monoclinic CaBi2O4 (space group C2/m); r2SCAN+rVV10; gap slope with pressure: -15.9 meV/GPa; calculated gap slope with log volume: 0.82 eV; hydrostatic bulk modulus: 51.4 GPa